Calculated properties

monoclinic Sc5GeS5 (C2/m, no. 12) | r2SCAN meta-GGA | λ⟨ω²⟩ (r2SCAN, with any SOC correction) 155 meV² | logarithmically averaged phonon energy ħω_log 26.6 meV